Calculated properties

* GeSiN2O [Cm]: PBEsol unit-cell volume 129.0 Å³, number of formula units Z 2, volume per atom 12.90 Å³
* HfTaNb2C4 [Cmmm]: PBEsol unit cell volume (Z = 2) 180.2 Å³
* Na2Al2Se3S [P1]: PBEsol unit cell volume 188.5 Å³, number of formula units Z 1, volume per atom 23.56 Å³
* La2Pt2Zn15 [R-3m]: r²SCAN volume of the conventional unit cell (hexagonal axes, 57 atoms) 932.0 Å³, volume per atom 16.35 Å³